Computed values

With DFT (r2SCAN), we obtain for Nb2Si3C5 (I-4m2) (-1.2% biaxial strain in the (001) plane) a mean density of states in a window of roughly ±0.2 eV centred on E_F of 0.241 states/eV per atom, a strain energy of 4.040 meV atom⁻¹ and an average of the two in-plane principal stresses (tension taken as positive) of -4.422 GPa. With DFT (PBEsol), we obtain for Al2Ga2N3As (P3m1) (-3.6% uniaxial strain along [0001], other dimensions held) a mean density of states in a window of roughly ±0.2 eV centred on E_F of 0.134 states/eV per atom, a strain energy of 15.31 meV atom⁻¹ and a uniaxial tensile stress (negative in compression) of -9.981 GPa. With DFT (PBEsol), we obtain for CuY2Mg2 (Ibam) a mean density of states in a window of roughly ±0.2 eV centred on E_F of 0.798 states/eV per atom, a Voigt–Reuss–Hill shear modulus of 21.41 GPa, an aggregate Young's modulus Y (VRH) of 56.13 GPa, a Poisson's ratio (Voigt–Reuss–Hill average) of 0.311, a polycrystalline longitudinal sound velocity of 4.347 km/s and a transverse sound velocity v_t of the polycrystalline aggregate of 2.277 km/s. With MS1, we obtain for AlGaAsSb(010) (Cm) (8.0 Å film) a mean density of states in a window of roughly ±0.2 eV centred on E_F of 0.456 states/eV per atom. With hybrid DFT (HSE06), we obtain for RuTi2 (P-3m1) a mean density of states in a window of roughly ±0.2 eV centred on E_F of 0.409 states/eV per atom, an electron spin polarization in an energy window around E_F of 14.92 % and a largest single-site spin moment (m_max) of 1.447 μB. With r2SCAN+D3(BJ), we obtain for Y2SiSe(10-10) (R-3m) (7.0 Å film) a mean density of states in a window of roughly ±0.2 eV centred on E_F of 0.542 states/eV per atom. With DFT (r2SCAN), we obtain for SnBa (P63/mmc) (on the lattice of BaBi) (remark: doubtful) a mean density of states in a window of roughly ±0.2 eV centred on E_F of 1.517 states/eV per atom. With DFT (r2SCAN), we obtain for Ag2CuSbTe4 (I-42m) a mean density of states in a window of roughly ±0.2 eV centred on E_F of 0.356 states/eV per atom. With DFT (r2SCAN), we obtain for tungsten diphosphide (WP2) (Cmc21) (+2% biaxial strain in the (100) plane, other dimensions held) a mean density of states in a window of roughly ±0.2 eV centred on E_F of 0.163 states/eV per atom, a strain energy of 17.62 meV atom⁻¹ and an average of the two in-plane principal stresses (tension taken as positive) of 9.107 GPa. Calculations on Bi3SnGaZn (Imm2) with DFT-LDA yield a mean density of states in a window of roughly ±0.2 eV centred on E_F of 0.140 states/eV per atom. With mBEEF, we obtain for CuPd2Ca2 (Immm) a mean density of states in a window of roughly ±0.2 eV centred on E_F of 0.308 states/eV per atom. Calculations on PbCuDy (F-43m) with DFT-LDA yield a mean density of states in a window of roughly ±0.2 eV centred on E_F of 5.794 states/eV per atom, an average electron speed at the Fermi level of 0.288 10⁵ m/s, an electron spin polarization in an energy window around E_F of -96.84 % and a largest single-site spin moment (m_max) of 4.734 μB. With DFT (r2SCAN), we obtain for Fe4CoIn2 (R-3m) (+0.75% uniaxial strain along [0001]) a mean density of states in a window of roughly ±0.2 eV centred on E_F of 0.589 states/eV per atom, an electron spin polarization in an energy window around E_F of -41.52 % and a largest single-site spin moment (m_max) of 2.728 μB. Calculations on Ru3Pt2NiAl2 (P4/mmm) (+3.6% shear strain between [001] and [110]) with DFT (PBEsol) yield a mean density of states in a window of roughly ±0.2 eV centred on E_F of 0.926 states/eV per atom, a strain energy of 9.365 meV atom⁻¹ and a τ of 6.275 GPa. Calculations on In2Ni3Ti (P4/mmm) with r2SCAN+SOC yield a mean density of states in a window of roughly ±0.2 eV centred on E_F of 0.354 states/eV per atom. With HSE12, we obtain for GaZnCuIr(100) (I-4m2) (9.5 Å film) a mean density of states in a window of roughly ±0.2 eV centred on E_F of 0.203 states/eV per atom.